CaIrPdSn2 [P4/nmm] / r²SCAN / unit cell volume (Z = 2) 220.5 Å³ / volume per atom 22.05 Å³
hexagonal Al2Ba2GeSi [No. 187] / r²SCAN+rVV10 / unit-cell volume 167.1 Å³ / number of formula units Z 1
tetragonal AlTlTe2 [No. 119] / r²SCAN / volume of the unit cell (8 atoms) 260.4 Å³
monoclinic In2S3 [No. 12] / r²SCAN / unit cell volume (20 atoms) 464.4 Å³ / volume per atom 23.22 Å³
tetragonal SnGe4S2Te3 [No. 107] / PET-OMAD-S (machine-learned potential) / unit cell volume 493.5 Å³ / number of atoms in the cell 20
Zn4Si [I-42m] / PET-OMat-S (machine-learned potential) / cell volume 178.0 Å³ / number of formula units Z 2
hexagonal GaZnMo4C2 [No. 187] / DFT-LDA / unit cell volume 101.2 Å³ / number of atoms in the cell 8 / volume per atom 12.65 Å³
orthorhombic Mg2CdSeTe2 [No. 21] / HSE / cell volume V (Z = 2) 337.7 Å³
monoclinic HfSc5N6 [No. 12] / GGA-PBEsol / unit cell volume 268.3 Å³ / number of formula units Z 2
scheelite-type ZrGeO4 / r²SCAN / unit cell volume (Z = 4) 251.5 Å³
monoclinic CrSi [No. 14] / MACE-MPA-0 (machine-learned potential) / cell volume V 97.86 Å³ / number of atoms in the cell 8
monoclinic C12H14O6 [No. 14] / r²SCAN+rVV10 / unit-cell volume (64 atoms) 548.5 Å³
tetragonal TiSi5N8 [No. 82] / PET-MAD-S 1.6+D3(BJ) (machine-learned potential) / cell volume V 279.1 Å³ / number of formula units Z 2
tetragonal Ru2YSrSi2 [No. 99] / BEEF-vdW / unit cell volume 128.6 Å³ / number of formula units Z 1
monoclinic Y5Si2 [No. 12] / r²SCAN / unit-cell volume 381.2 Å³ / number of formula units Z 2 / volume per atom 27.23 Å³
cubic Ir7Zr4Si6 [No. 229] / r²SCAN / unit-cell volume (34 atoms) 525.0 Å³